Simulation summary

We ran r²SCAN on CoHfSi₃ (Cmmm) and found that its cell volume (Z = 4) is 292.0 Å³.
When ordered Cs₀.₅Rb₀.₅CaAs (P4mm) is calculated with HSE06, the cell volume (6 atoms) is 218.4 Å³.
When Cl₂P₂ScTa (R3̄m) is calculated with PET-OMat-S (machine-learned potential), the conventional cell volume (hexagonal axes, Z = 3) is 341.1 Å³.
We ran r2SCAN+D3(BJ) on CuGa₃P₂Te₂ (P4̄m2) and found that its unit-cell volume (8 atoms) is 186.4 Å³.
We ran r²SCAN on Cd₃Pt (Pm3̄m) and found that its cell volume V is 74.00 Å³ and its number of atoms in the cell is 4.
We ran r2SCAN+D3(BJ) on GeHg₃O₄ (P1) and found that its unit-cell volume is 138.5 Å³ and its number of formula units Z is 1.
When Ru₅Ti (Cmmm) is calculated with HSE03, the unit cell volume (12 atoms) is 165.7 Å³ and the volume per atom is 13.81 Å³.
We ran r²SCAN on ThCoAsN (P4/nmm) and found that its unit-cell volume is 136.6 Å³ and its number of atoms in the cell is 8.
We ran MACE-MPA-0 (machine-learned potential) on Fe₇Ni (Pmmm) and found that its volume of the unit cell is 94.79 Å³ and its number of formula units Z is 1.
When SrPd2Ga3 (P6/mmm) is calculated with r²SCAN, the unit cell volume is 111.7 Å³ and the number of formula units Z is 1.
We ran HSE06 on molybdenum triboride (MoB₃) (R3̄m) and found that its volume of the conventional unit cell (hexagonal axes) is 216.3 Å³ and its number of formula units Z is 6.
We ran r²SCAN on NbPt (Pmmn) and found that its volume of the unit cell is 389.8 Å³ and its number of formula units Z is 12.
We ran PET-OMAD-S (machine-learned potential) on GeTaW (P4/nmm) and found that its unit cell volume is 96.76 Å³ and its number of atoms in the cell is 6.
When Lu2B (Fm-3m) is calculated with r²SCAN, the volume of the unit cell (Z = 4) is 241.5 Å³.
We ran r²SCAN on CdHo₄Rh (F4̄3m) and found that its cell volume is 2434 Å³ and its number of atoms in the cell is 96.
We ran PET-MAD-S 1.6 (machine-learned potential) on Ag₂F₅In (Immm) and found that its cell volume is 236.0 Å³ and its number of atoms in the cell is 16.
We ran MACE-MPA-0 (machine-learned potential) on Bi₂FeO₆Sc (R3) and found that its cell volume (hexagonal axes) is 410.1 Å³, its number of formula units Z is 3 and its volume per atom is 13.67 Å³.
When SrCaSn2O6 (I-42m) is calculated with MACE-MPA-0 (machine-learned potential), the volume of the unit cell is 266.8 Å³, the number of formula units Z is 2 and the volume per atom is 13.34 Å³.
We ran SCAN on HfMoO₅ (Pm) and found that its cell volume (14 atoms) is 178.1 Å³.
We ran r²SCAN on lanthanum orthoniobate (LaNbO₄) (F4̄3m) and found that its volume of the unit cell (Z = 4) is 859.6 Å³.
We ran MEAM (force field) on 9R Li (R-3m) and found that its volume of the conventional unit cell (hexagonal axes) is 191.3 Å³ and its number of atoms in the cell is 9.
When Ge₂SeSnTe₂ (Cm) is calculated with PBEsol, the unit-cell volume (Z = 2) is 315.0 Å³.
We ran r²SCAN on GaBP2 (P3m1) and found that its unit cell volume (Z = 1) is 63.08 Å³ and its volume per atom is 15.77 Å³.
We ran PBE on vacancy-ordered double perovskite cesium hexachlorotellurate(IV) (Fm3̄m) and found that its unit cell volume is 1279 Å³ and its number of atoms in the cell is 36.